Simulation summary

crystal  theory  remark  result
cubic InP(110) on an anti-bixbyite Mg₃P₂(110) substrate  r²SCAN+rVV10  -  work of separation W_sep 1.61 J/m2; shortest interatomic distance across the interface 2.49 Å; interface dipole barrier 0.667 eV
I4/mmm TiAl3(001) on Pnma ThS2(100)  r²SCAN+rVV10  this method failed a lab check: work of separation  work of separation W_sep 1.70 J/m2
cubic CaS(100) on a cubic Ba₂MgWO₆(100) substrate  r²SCAN+rVV10  -  work of separation W_sep 1.56 J/m2; shortest interatomic distance across the interface 2.45 Å; interface dipole barrier 0.0261 eV
tetragonal Zr₂Si(211) on a cubic TiN(100) substrate, coincidence cell 2  r²SCAN+rVV10  -  work of separation W_sep 2.36 J/m2; shortest interatomic distance across the interface 2.19 Å; contact potential difference (CPD) 1.26 eV